DFT results

RbH2IBr2 (Cm)
functional: r2SCAN+rVV10
computed E_gap: 4.89 eV